DFT results

EAM (force field) predicts that Ag$_{2}$NiPd$_{9}$ (P4/mmm) (-3% biaxial strain in the (001) plane) has an energy relative to the unstrained cell of 13.37 meV/atom and a mean in-plane stress, positive in tension of -5.223 GPa.

PET-OMAD-S (machine-learned potential) gives Nb$_{4}$CdCaO$_{12}$ (C2/m) (-0.5% uniaxial strain along [010]) an energy relative to the unstrained cell of 0.181 meV/atom and a uniaxial stress, positive in tension of -0.868 GPa.

DFT (PBEsol) gives β-beryllium monoxide (+3% biaxial strain in the (110) plane) an energy relative to the unstrained cell of 18.14 meV/atom and a mean in-plane stress, positive in tension of 13.04 GPa.

N12 predicts that Ga$_{4}$SbAs$_{3}$ (Cm) (+1.5% uniaxial strain along [001]) has an energy relative to the unstrained cell of 1.575 meV/atom and a uniaxial stress, positive in tension of 1.551 GPa.

PET-OMat-S (machine-learned potential) predicts that NaSbSe$_{2}$ (R$\bar{3}$m) (+1.5% biaxial strain in the (11-20) plane) has an energy relative to the unstrained cell of 2.469 meV/atom and a mean in-plane stress, positive in tension of 0.968 GPa.

DFT (r2SCAN) gives Hg2Be2SeTe3 (P3m1) (+0.8% biaxial strain in the (10-10) plane) an energy relative to the unstrained cell of 0.995 meV/atom and a mean in-plane stress, positive in tension of 0.711 GPa.

DFT (r2SCAN) predicts that hexagonal dilithium peroxide (+0.8% biaxial strain in the (0001) plane) has an energy relative to the unstrained cell of 0.064 meV/atom and a mean in-plane stress, positive in tension of 1.964 GPa.

GFN1-xTB (tight binding) gives ZrTi$_{4}$N$_{4}$ (I4/m) (-4.5% biaxial strain in the (001) plane) an energy relative to the unstrained cell of 42.52 meV/atom and a mean in-plane stress, positive in tension of -17.00 GPa.

EAM (force field) predicts that AuPd$_{4}$ (Immm) (+1.5% biaxial strain in the (010) plane) has an energy relative to the unstrained cell of 2.272 meV/atom and a mean in-plane stress, positive in tension of 1.510 GPa.

DFT (PBEsol) predicts that Sn$_{2}$Pb$_{3}$Se$_{5}$ (I4/mmm) (+1% biaxial strain in the (001) plane) has an energy relative to the unstrained cell of 2.388 meV/atom and a mean in-plane stress, positive in tension of 1.390 GPa.

MS-PBEl gives Sr$_{2}$Ca$_{2}$SbBiO (I4mm) (+2% uniaxial strain along [001], other dimensions held) an energy relative to the unstrained cell of 2.328 meV/atom and a uniaxial stress, positive in tension of 1.290 GPa.

DFT (LDA) gives Ga$_{3}$In$_{5}$Te$_{8}$ (Pm) (+1.5% biaxial strain in the (001) plane, other dimensions held) (remark: doubtful) an energy relative to the unstrained cell of 3.922 meV/atom.

Stillinger-Weber (force field) predicts that Cd$_{5}$SSe$_{3}$Te (R3m) (+2.4% uniaxial strain along [11-20]) has an energy relative to the unstrained cell of 3.641 meV/atom and a uniaxial stress, positive in tension of 1.731 GPa.

DFT (PBEsol) gives zinc-blende MgSe (F-43m) (+2.4% biaxial strain in the (001) plane) an energy relative to the unstrained cell of 3.338 meV/atom and a mean in-plane stress, positive in tension of 0.854 GPa.

SOGGA gives GaB3Sb2As2 (Cm) (+2% uniaxial strain along [010]) an energy relative to the unstrained cell of 2.565 meV/atom and a uniaxial stress, positive in tension of 1.085 GPa.

PET-MAD-S 1.6 (machine-learned potential) predicts that MoZnN$_{2}$ (P6$_{3}$mc) (+3% biaxial strain in the (10-10) plane) has an energy relative to the unstrained cell of 32.19 meV/atom and a mean in-plane stress, positive in tension of 15.79 GPa.

MACE-MPA-0 (machine-learned potential) predicts that Cu4O3 (I41/amd) (-1.5% uniaxial strain along [100]) has an energy relative to the unstrained cell of 0.758 meV/atom and a uniaxial stress, positive in tension of -1.313 GPa.

SevenNet-0 (machine-learned potential) predicts that InCs$_{2}$F$_{5}$ (P4/mmm) (-1.5% biaxial strain in the (001) plane) has an energy relative to the unstrained cell of 1.022 meV/atom and a mean in-plane stress, positive in tension of -0.446 GPa.

DFT (r2SCAN) predicts that SrRaBr$_{4}$ (R$\bar{3}$m) (+2% biaxial strain in the (0001) plane) has an energy relative to the unstrained cell of 2.883 meV/atom and a mean in-plane stress, positive in tension of 0.610 GPa.

DFT (PBEsol) gives zinc fluorotitanate (Fm$\bar{3}$m) (-3% biaxial strain in the (001) plane) an energy relative to the unstrained cell of 20.65 meV/atom and a mean in-plane stress, positive in tension of -8.271 GPa.

DFT (r2SCAN) gives AlGaInAs$_{3}$ (P3m1) (-3% uniaxial strain along [0001]) an energy relative to the unstrained cell of 8.884 meV/atom and a uniaxial stress, positive in tension of -3.813 GPa.

rVV10 gives TeSe$_{3}$O$_{8}$ (Ama2) (-2% uniaxial strain along [010]) an energy relative to the unstrained cell of 0.534 meV/atom and a uniaxial stress, positive in tension of -0.564 GPa.

r2SCAN+D3(BJ) gives Al$_{3}$In$_{3}$Se$_{2}$Te$_{4}$ (Cm) (+1% biaxial strain in the (001) plane, other dimensions held) an energy relative to the unstrained cell of 1.141 meV/atom and a mean in-plane stress, positive in tension of 0.581 GPa.

rVV10 gives InSe (C2/m) (+0.75% biaxial strain in the (100) plane) (remark: doubtful: it relaxed to a cell whose proportions differ from the given one's by over 8%) an energy relative to the unstrained cell of 0.498 meV/atom and a mean in-plane stress, positive in tension of 0.375 GPa.

SevenNet-0 (machine-learned potential) gives Nb2AsP (Cm) (-1.5% uniaxial strain along [001]) an energy relative to the unstrained cell of 1.915 meV/atom and a uniaxial stress, positive in tension of -2.377 GPa.

r2SCAN+D3(BJ) gives Mg2V2O7 (C2/m) (-1.5% biaxial strain in the (100) plane) an energy relative to the unstrained cell of 2.970 meV/atom and a mean in-plane stress, positive in tension of -2.637 GPa.

CHGNet 0.3.0 (machine-learned potential) predicts that tetragonal yttrium dicarbide (I4/mmm) (+1% uniaxial strain along [110]) has an energy relative to the unstrained cell of 0.690 meV/atom and a uniaxial stress, positive in tension of 1.484 GPa.

DFT (PBEsol) gives CuLa$_{2}$LiO$_{2}$S$_{2}$ (P$\bar{4}$m2) (+0.8% biaxial strain in the (100) plane) an energy relative to the unstrained cell of 1.082 meV/atom and a mean in-plane stress, positive in tension of 1.299 GPa.

GFN1-xTB (tight binding) gives rock-salt vanadium(IV) carbide (Fm$\bar{3}$m) (+1.12% shear strain between [110] and [001]) an energy relative to the unstrained cell of 0.351 meV/atom and a shear stress of 1.092 GPa.

MACE-MPA-0 (machine-learned potential) predicts that Zr2Co2Ni (Immm) (+1.6% biaxial strain in the (001) plane, other dimensions held) has an energy relative to the unstrained cell of 8.666 meV/atom and a mean in-plane stress, positive in tension of 5.433 GPa.

DFT (LDA) gives Al$_{2}$NiMo (Fm$\bar{3}$m) (+3% biaxial strain in the (001) plane) (remark: doubtful) an energy relative to the unstrained cell of 16.26 meV/atom.

MACE-MPA-0 (machine-learned potential) predicts that AlB2-type chromium diboride (P6/mmm) (+2% biaxial strain in the (0001) plane) has an energy relative to the unstrained cell of 12.60 meV/atom and a mean in-plane stress, positive in tension of 13.16 GPa.